rock-salt RbCl (Fm-3m) was studied in PBEsol, at 300 K with vibrations, on the crystal relaxed again in that, where its volume of the unit cell (Z = 4) equals 290.5 Å³ and its volume per atom equals 36.31 Å³.
Ti2S3 (C2/m) was studied in r²SCAN, where its unit cell volume equals 349.1 Å³ and its number of formula units Z equals 4.
Sc3Mn2PdGe3 (Amm2) was studied in r²SCAN, where its unit-cell volume (18 atoms) equals 311.0 Å³ and its volume per atom equals 17.28 Å³.
LaNbB4 (P6/mmm) was studied in PBEsol, where its unit cell volume (Z = 1) equals 65.70 Å³ and its volume per atom equals 10.95 Å³.
NiMo3Al2B4 (Cm) was studied in SevenNet-l3i5 (machine-learned potential), where its cell volume V equals 216.3 Å³ and its number of atoms in the cell equals 20.
MgGdPd4In2 (R-3m) was studied in MACE-MPA-0 (machine-learned potential), where its unit cell volume (hexagonal axes, Z = 3) equals 446.3 Å³ and its volume per atom equals 18.60 Å³.
Within r²SCAN+rVV10, CsAgI2Br6 (P1) is found to have a unit cell volume of 365.6 Å³ and a number of formula units Z of 1.
Li2ZnBr2I2 (P1) was studied in HSE06, where its unit-cell volume (7 atoms) equals 223.4 Å³ and its volume per atom equals 31.91 Å³.